DFT results

When monoclinic SnNb₂O₆ (C2/c, no. 15) is calculated with a learned potential, quasi-harmonic to first order, on a structure that the potential relaxed and DFT didn't, the orientationally averaged coefficient of linear thermal expansion α at 300 K from a machine-learned interatomic potential is 5.9 ppm/°C, the mean linear thermal expansion coefficient from 300 to 1000 K predicted by a machine-learning potential is 6.9 ppm/°C, the thermodynamic Grüneisen parameter at 300 K computed with a machine-learned interatomic potential is 0.77 and the MLIP-predicted isochoric thermal pressure coefficient at 300 K is 1.93 MPa/K.